Computed values

| formula | space group | case | functional | remark | result |
|---|---|---|---|---|---|
| 2H-molybdenum disulfide | - | interstitial hydrogen | HSE | The perfect crystal gains by a distortion that a defect or a carrier set off in another calculation, so it is probably unstable at 0 K, and these numbers are for the undistorted form | zero-phonon line energy E_ZPL for capture of a hole by the defect with charge 0 0.95 eV; lattice reorganization energy λ (h⁺ capture, initial q = 0) 0.54 eV; average phonon energy for hole capture in charge state 0 44 meV; lower limit on the Huang–Rhys factor for hole capture by a center of charge 0 12.4; classical barrier height E_b for nonradiative h⁺ capture at q = 0 0.08 eV |
| 2H-tungsten diselenide | - | substitutional tin impurity at the tungsten site | HSE | - | ZPL (e⁻ capture at q = 0) 0.93 eV; Franck–Condon shift for electron capture at charge 0 0.07 eV; vertical emission energy for radiative electron capture by the 0 state 0.86 eV; luminescence band width at 300 K for capture of an electron by the defect with charge 0 0.14 eV |
| Ca4Si2O7F2 | P21/c | Cl on O's site, site 4e at 0.3 0.54 0.84 | r2SCAN with HSE06 band edges | - | zero-phonon line energy E_ZPL for capture of a hole by the defect with charge -1 4.87 eV; lattice reorganization energy λ (h⁺ capture, initial q = -1) 1.64 eV; average phonon energy for hole capture in charge state -1 62 meV; lower limit on the Huang–Rhys factor for hole capture by a center of charge -1 26.3; classical barrier height E_b for nonradiative h⁺ capture at q = -1 1.58 eV; PL band maximum ħω_max for radiative capture of a VBM hole in charge state -1 3.22 eV |
| ClErMoO4 | C2/m, monoclinic | oxygen interstitial | r2SCAN with HSE06 band edges | - | ZPL (e⁻ capture at q = -1) 1.75 eV; Franck–Condon shift for electron capture at charge -1 1.74 eV; average phonon energy for electron capture in charge state -1 49 meV; classical barrier for nonradiative electron capture in the -1 charge state 0.00 eV |
| Ga2S2Te | I41md, tetragonal | tellurium-on-sulfur antisite | r2SCAN+rVV10 with HSE06 band edges | - | zero-phonon line energy E_ZPL for capture of a hole by the defect with charge -2 2.40 eV; lattice reorganization energy λ (h⁺ capture, initial q = -2) 0.52 eV; average phonon energy for hole capture in charge state -2 19 meV; lower limit on the Huang–Rhys factor for hole capture by a center of charge -2 27.6; classical barrier height E_b for nonradiative h⁺ capture at q = -2 1.70 eV; PL band maximum ħω_max for radiative capture of a VBM hole in charge state -2 1.88 eV |
| ZnInGaO4 (indium gallium zinc oxide) | R3m, rhombohedral | substitutional cobalt impurity at the indium site | HSE | further charges may be stable | ZPL (e⁻ capture at q = +1) 2.35 eV; Franck–Condon shift for electron capture at charge +1 0.58 eV; average phonon energy for electron capture in charge state +1 65 meV; lower bound on the Huang–Rhys factor S for electron capture in charge state +1 9.0; classical barrier for nonradiative electron capture in the +1 charge state 1.34 eV; vertical emission energy for radiative electron capture by the +1 state 1.77 eV |
| GaInO3 | R-3, rhombohedral | gallium-on-indium antisite | r2SCAN with HSE06 band edges | - | ZPL (e⁻ capture at q = +1) 2.62 eV; Franck–Condon shift for electron capture at charge +1 1.28 eV; average phonon energy for electron capture in charge state +1 48 meV; lower bound on the Huang–Rhys factor S for electron capture in charge state +1 26.6; classical barrier for nonradiative electron capture in the +1 charge state 0.36 eV; vertical emission energy for radiative electron capture by the +1 state 1.35 eV |
| Ba4O10Sn3 | I4/mmm, tetragonal | missing barium atom, site 4e at 0 0 0.3 | r2SCAN with HSE06 band edges | further charges may be stable | ZPL (e⁻ capture at q = -1) 2.08 eV; Franck–Condon shift for electron capture at charge -1 0.85 eV; average phonon energy for electron capture in charge state -1 46 meV; lower bound on the Huang–Rhys factor S for electron capture in charge state -1 18.5; classical barrier for nonradiative electron capture in the -1 charge state 0.44 eV; vertical emission energy for radiative electron capture by the -1 state 1.22 eV |
| AlICl6 | P21 | Be on Al's site | r2SCAN+rVV10 with HSE06 band edges | further charges may be stable | ZPL (e⁻ capture at q = 0) 1.67 eV; Franck–Condon shift for electron capture at charge 0 1.10 eV; average phonon energy for electron capture in charge state 0 35 meV; lower bound on the Huang–Rhys factor S for electron capture in charge state 0 31.1; classical barrier for nonradiative electron capture in the 0 charge state 0.08 eV |
| olivine-type magnesium thioaluminate | - | magnesium-on-aluminum antisite, site 4a at 0 0 0 | r2SCAN with HSE06 band edges | further charges may be stable | ZPL (e⁻ capture at q = 0) 3.29 eV; Franck–Condon shift for electron capture at charge 0 0.63 eV; average phonon energy for electron capture in charge state 0 37 meV; lower bound on the Huang–Rhys factor S for electron capture in charge state 0 17.2; classical barrier for nonradiative electron capture in the 0 charge state 2.83 eV; vertical emission energy for radiative electron capture by the 0 state 2.66 eV |
| I6Li2O18Pt | P3, trigonal | platinum-on-lithium antisite, site 1b at 1/3 2/3 0.45 | r2SCAN with HSE06 band edges | further charges may be stable | ZPL (e⁻ capture at q = +2) 1.98 eV |
| GaN4PZn2 | I-4, tetragonal | nitrogen interstitial | r2SCAN with HSE06 band edges | - | ZPL (e⁻ capture at q = +1) 1.97 eV; Franck–Condon shift for electron capture at charge +1 0.91 eV; average phonon energy for electron capture in charge state +1 76 meV; classical barrier for nonradiative electron capture in the +1 charge state 0.30 eV; vertical emission energy for radiative electron capture by the +1 state 1.05 eV; luminescence band width at 300 K for capture of an electron by the defect with charge +1 0.65 eV |
| NbO2 (niobium dioxide) | P21/c, monoclinic | missing oxygen atom, site 4e at 0.12 0.73 0.4 | r2SCAN with HSE06 band edges | further charges may be stable | zero-phonon line energy E_ZPL for capture of a hole by the defect with charge 0 0.61 eV; lattice reorganization energy λ (h⁺ capture, initial q = 0) 0.24 eV; classical barrier height E_b for nonradiative h⁺ capture at q = 0 0.14 eV; PL band maximum ħω_max for radiative capture of a VBM hole in charge state 0 0.36 eV |
| Cu3VSe4 | P-43m | Mg on Cu's site | r2SCAN with HSE06 band edges | - | ZPL (e⁻ capture at q = +1) 0.95 eV; Franck–Condon shift for electron capture at charge +1 0.05 eV; vertical emission energy for radiative electron capture by the +1 state 0.90 eV; luminescence band width at 300 K for capture of an electron by the defect with charge +1 0.12 eV |
| CuP10 | P-1, triclinic | substitutional sulfur impurity at the phosphorus site, site 2i at 0.25 0.91 0.55 | r2SCAN+rVV10 with HSE06 band edges | - | zero-phonon line energy E_ZPL for capture of a hole by the defect with charge 0 1.20 eV; lattice reorganization energy λ (h⁺ capture, initial q = 0) 0.55 eV; average phonon energy for hole capture in charge state 0 23 meV; lower limit on the Huang–Rhys factor for hole capture by a center of charge 0 24.0; classical barrier height E_b for nonradiative h⁺ capture at q = 0 0.19 eV; PL band maximum ħω_max for radiative capture of a VBM hole in charge state 0 0.65 eV |
| Hf3O8Zr | P-1, triclinic | substitutional aluminum impurity at the hafnium site, site 2i at 0.22 0.21 0.98 | r2SCAN with HSE06 band edges | - | ZPL (e⁻ capture at q = 0) 4.40 eV; Franck–Condon shift for electron capture at charge 0 1.22 eV; average phonon energy for electron capture in charge state 0 53 meV; lower bound on the Huang–Rhys factor S for electron capture in charge state 0 23.2; classical barrier for nonradiative electron capture in the 0 charge state 2.06 eV; vertical emission energy for radiative electron capture by the 0 state 3.17 eV |